Q: What does r²SCAN give for SrPt2GeSi (P4/nmm)?
A: The Vzz at the Sr nucleus is 0.80 ×10²¹ V/m², the quadrupole asymmetry parameter for strontium is 0.00, the Sr NQCC (absolute value) is 5.91 MHz, the frequency of the uppermost Sr NQR line is 0.985 MHz, the Vzz at the Ge nucleus is -0.55 ×10²¹ V/m² and the quadrupole asymmetry parameter for germanium is 0.00.

Q: What does r²SCAN give for Pr(HF)(BF4)2F (P21/m)?
A: The Vzz at the H nucleus is 3.18 ×10²¹ V/m², the quadrupole asymmetry parameter for hydrogen is 0.03, the H NQCC (absolute value) is 0.220 MHz and the frequency of the uppermost H NQR line is 0.166 MHz.

Task: estimate the r²SCAN result for MgB2S4 (P21/c).
Answer: Vzz at the Mg nucleus -1.83 ×10²¹ V/m², quadrupole asymmetry parameter for magnesium 0.71, Mg NQCC (absolute value) 8.81 MHz and frequency of the uppermost Mg NQR line 2.44 MHz

Q: What does r²SCAN give for Sr2Ni2Cu15 (R-3m)?
A: The Vzz at the Sr nucleus is 1.51 ×10²¹ V/m², the quadrupole asymmetry parameter for strontium is 0.00, the Sr NQCC (absolute value) is 11.1 MHz, the frequency of the uppermost Sr NQR line is 1.85 MHz, the Vzz at the Ni nucleus is 1.44 ×10²¹ V/m² and the quadrupole asymmetry parameter for nickel is 0.00.

Task: estimate the r²SCAN result for Ni2AlSi3 (C2221).
Answer: Vzz at the Al nucleus -0.72 ×10²¹ V/m², quadrupole asymmetry parameter for aluminum 0.09, Al NQCC (absolute value) 2.56 MHz and frequency of the uppermost Al NQR line 0.767 MHz

Q: What does r²SCAN give for V2MnRh9 (P4/mmm)?
A: The Vzz at the V nucleus is 0.05 ×10²¹ V/m², the quadrupole asymmetry parameter for vanadium is 0.00, the V NQCC (absolute value) is 0.062 MHz, the frequency of the uppermost V NQR line is 0.013 MHz, the Vzz at the Mn nucleus is 0.44 ×10²¹ V/m² and the quadrupole asymmetry parameter for manganese is 0.00.

Task: estimate the r²SCAN result for BaAuIn2Si (I4mm).
Answer: Vzz at the Ba nucleus 7.56 ×10²¹ V/m², quadrupole asymmetry parameter for barium 0.00, Ba NQCC (absolute value) 43.1 MHz, frequency of the uppermost Ba NQR line 21.6 MHz, Vzz at the In nucleus -8.91 ×10²¹ V/m² and quadrupole asymmetry parameter for indium 0.92

Q: What does r²SCAN give for Ti6NbIn3 (P21/m)?
A: The Vzz at the Nb nucleus is 8.14 ×10²¹ V/m², the quadrupole asymmetry parameter for niobium is 0.13, the Nb NQCC (absolute value) is 63.0 MHz and the frequency of the uppermost Nb NQR line is 10.5 MHz.

Q: What does r²SCAN give for Ti2Rh (Cmcm)?
A: The Vzz at the Rh nucleus is 4.43 ×10²¹ V/m² and the quadrupole asymmetry parameter for rhodium is 0.12.

Q: What does r²SCAN give for CsKBiF6 (P-31c)?
A: The Vzz at the Cs nucleus is 1.14 ×10²¹ V/m², the quadrupole asymmetry parameter for cesium is 0.00, the Cs NQCC (absolute value) is 0.094 MHz, the frequency of the uppermost Cs NQR line is 0.020 MHz, the Vzz at the K nucleus is 1.77 ×10²¹ V/m² and the quadrupole asymmetry parameter for potassium is 0.00.

Task: estimate the r²SCAN result for Hf3NiPd3As4 (Pm).
Answer: Vzz at the Ni nucleus 4.01 ×10²¹ V/m², quadrupole asymmetry parameter for nickel 0.32, Ni NQCC (absolute value) 15.7 MHz and frequency of the uppermost Ni NQR line 7.99 MHz

Task: estimate the r2SCAN+rVV10 result for Cs2TaSeBr5 (I4mm).
Answer: Vzz at the Cs nucleus -2.05 ×10²¹ V/m², quadrupole asymmetry parameter for cesium 0.47, Cs NQCC (absolute value) 0.170 MHz, frequency of the uppermost Cs NQR line 0.036 MHz, Vzz at the Ta nucleus -20.2 ×10²¹ V/m² and quadrupole asymmetry parameter for tantalum 0.00

Q: What does r²SCAN give for Ba2MgSbO6 (Fm-3m)?
A: The Vzz at the Ba nucleus is 0.00 ×10²¹ V/m², the Vzz at the Mg nucleus is 0.00 ×10²¹ V/m², the Vzz at the Sb nucleus is 0.00 ×10²¹ V/m², the Vzz at the O nucleus is 5.94 ×10²¹ V/m², the quadrupole asymmetry parameter for oxygen is 0.00 and the O NQCC (absolute value) is 3.68 MHz.

Task: estimate the r2SCAN+rVV10 result for In(TeO3)Cl (P21/c).
Answer: Vzz at the Cl nucleus -9.63 ×10²¹ V/m², quadrupole asymmetry parameter for chlorine 0.02, Cl NQCC (absolute value) 19.0 MHz and frequency of the uppermost Cl NQR line 9.51 MHz

Q: What does r²SCAN give for LaIrZn2 (Cmcm)?
A: The Vzz at the La nucleus is 5.91 ×10²¹ V/m², the La NQCC (absolute value) is 29.4 MHz, the frequency of the uppermost La NQR line is 6.30 MHz, the Vzz at the Zn nucleus is 3.36 ×10²¹ V/m² and the quadrupole asymmetry parameter for zinc is 0.25.

Q: What does r²SCAN give for YCu3P2 (C2/m)?
A: The Vzz at the Y nucleus is 6.85 ×10²¹ V/m² and the quadrupole asymmetry parameter for yttrium is 0.12.

Task: estimate the r2SCAN+U result for K2HgPu3O12 (P-1).
Answer: Vzz at the K nucleus -2.40 ×10²¹ V/m², quadrupole asymmetry parameter for potassium 0.84, K NQCC (absolute value) 3.50 MHz and frequency of the uppermost K NQR line 1.95 MHz

Task: estimate the r²SCAN result for Zr3CoAu (C2/m).
Answer: Vzz at the Co nucleus 7.53 ×10²¹ V/m², quadrupole asymmetry parameter for cobalt 0.41, Co NQCC (absolute value) 76.5 MHz and frequency of the uppermost Co NQR line 16.1 MHz

Q: What does r²SCAN give for Sc5AgZn4 (P4/mmm)?
A: The Vzz at the Ag nucleus is -1.76 ×10²¹ V/m² and the quadrupole asymmetry parameter for silver is 0.00.

Task: estimate the r²SCAN result for Pd9AuIn2 (P4/mmm).
Answer: Vzz at the In nucleus -0.72 ×10²¹ V/m², quadrupole asymmetry parameter for indium 0.00, In NQCC (absolute value) 13.5 MHz and frequency of the uppermost In NQR line 2.25 MHz

Q: What does r²SCAN give for Hf3Zr2Pt2 (C2/m)?
A: The Vzz at the Zr nucleus is -4.67 ×10²¹ V/m², the quadrupole asymmetry parameter for zirconium is 0.58, the Zr NQCC (absolute value) is 19.9 MHz and the frequency of the uppermost Zr NQR line is 5.63 MHz.

Task: estimate the r²SCAN result for SrRuPF (P4/nmm).
Answer: Vzz at the Sr nucleus -2.38 ×10²¹ V/m², quadrupole asymmetry parameter for strontium 0.00, Sr NQCC (absolute value) 17.5 MHz, frequency of the uppermost Sr NQR line 2.92 MHz, Vzz at the Ru nucleus 5.17 ×10²¹ V/m² and quadrupole asymmetry parameter for ruthenium 0.00

Q: What does r2SCAN+rVV10 give for RaSr2Te3 (P-3m1)?
A: The Vzz at the Ra nucleus is -6.81 ×10²¹ V/m², the quadrupole asymmetry parameter for radium is 0.00, the Vzz at the Sr nucleus is 0.55 ×10²¹ V/m², the quadrupole asymmetry parameter for strontium is 0.00, the Sr NQCC (absolute value) is 4.02 MHz and the frequency of the uppermost Sr NQR line is 0.670 MHz.

Task: estimate the r2SCAN+rVV10 result for PtIrTe6 (R-3).
Answer: Vzz at the Te nucleus -18.9 ×10²¹ V/m² and quadrupole asymmetry parameter for tellurium 0.43

Q: What does r2SCAN+rVV10 give for Fr2CuNbS4 (Fddd)?
A: The Vzz at the Nb nucleus is -5.49 ×10²¹ V/m², the quadrupole asymmetry parameter for niobium is 0.41, the Nb NQCC (absolute value) is 42.5 MHz, the frequency of the uppermost Nb NQR line is 6.98 MHz, the Vzz at the S nucleus is 3.78 ×10²¹ V/m² and the quadrupole asymmetry parameter for sulfur is 0.46.

Q: What does r²SCAN give for Ca2PdSi3 (Fmmm)?
A: The Vzz at the Pd nucleus is 14.6 ×10²¹ V/m², the quadrupole asymmetry parameter for palladium is 0.03, the Pd NQCC (absolute value) is 233 MHz and the frequency of the uppermost Pd NQR line is 69.9 MHz.

Task: estimate the r²SCAN result for NiCu2 (Pnma).
Answer: Vzz at the Ni nucleus 0.30 ×10²¹ V/m², quadrupole asymmetry parameter for nickel 0.64, Ni NQCC (absolute value) 1.16 MHz and frequency of the uppermost Ni NQR line 0.616 MHz

Q: What does r2SCAN+rVV10 give for LaSb3 (C2/m)?
A: The Vzz at the La nucleus is -2.73 ×10²¹ V/m², the quadrupole asymmetry parameter for lanthanum is 0.46, the La NQCC (absolute value) is 13.6 MHz and the frequency of the uppermost La NQR line is 2.85 MHz.

Task: estimate the r2SCAN+rVV10 result for NiGe4 (P4/mmm).
Answer: Vzz at the Ni nucleus -0.68 ×10²¹ V/m², quadrupole asymmetry parameter for nickel 0.00, Ni NQCC (absolute value) 2.65 MHz, frequency of the uppermost Ni NQR line 1.32 MHz, Vzz at the Ge nucleus 5.39 ×10²¹ V/m² and quadrupole asymmetry parameter for germanium 0.26

Q: What does r²SCAN give for Li2Mg3Pt2Ga (P-4m2)?
A: The Vzz at the Ga nucleus is 1.47 ×10²¹ V/m², the quadrupole asymmetry parameter for gallium is 0.00, the Ga NQCC (absolute value) is 6.08 MHz and the frequency of the uppermost Ga NQR line is 3.04 MHz.

Q: What does r²SCAN give for Ca2Pd3Ge4Si (P-4m2)?
A: The Vzz at the Ca nucleus is 1.81 ×10²¹ V/m², the quadrupole asymmetry parameter for calcium is 0.14, the Ca NQCC (absolute value) is 1.79 MHz, the frequency of the uppermost Ca NQR line is 0.382 MHz, the Vzz at the Si nucleus is -2.79 ×10²¹ V/m² and the quadrupole asymmetry parameter for silicon is 0.00.

Q: What does r²SCAN give for La2SnO2Se3 (Pnma)?
A: The Vzz at the La nucleus is 12.5 ×10²¹ V/m², the quadrupole asymmetry parameter for lanthanum is 0.05, the La NQCC (absolute value) is 62.3 MHz, the frequency of the uppermost La NQR line is 13.3 MHz, the Vzz at the Sn nucleus is -13.0 ×10²¹ V/m² and the quadrupole asymmetry parameter for tin is 0.57.